Calculated properties

Task: estimate the r2SCAN meta-GGA result for V4Pt5Au (P4/mmm).
Answer: volume of the unit cell (Z = 1) 146.6 Å³ and volume per atom 14.66 Å³

Task: estimate the vdW-DF result for Mg2ZrZn6 (P6/mmm).
Answer: conventional cell volume (Z = 1) 155.9 Å³ and volume per atom 17.32 Å³

Q: What does DFT (PBEsol) give for MgMnTeSe (Pmm2)?
A: The conventional cell volume is 113.4 Å³ and the number of formula units Z is 1.

Q: What does DFT (PBEsol) give for ThB2C (R-3m)?
A: The unit-cell volume (hexagonal axes) is 435.3 Å³, the number of atoms in the cell is 36 and the volume per atom is 12.09 Å³.